First-principles data

Y2AlTe in Cmcm by first-order quasi-harmonic phonons in HSE06 (with r²SCAN's k-mesh correction) → Reuss bulk modulus BR at room temperature (HSE06) 62.5 GPa, linear expansion coefficient α averaged over 300–1000 K with the HSE06 hybrid functional 11.4 ppm/K, αL (directional avg., 300 K, HSE06) 10.9 ppm/K, average Grüneisen parameter at room temperature (HSE06) 1.43, HSE06 isobaric heat capacity at room temperature 97.6 J/(mol K), HSE06-calculated thermal pressure slope αV·KT at room temperature 2.10 MPa/K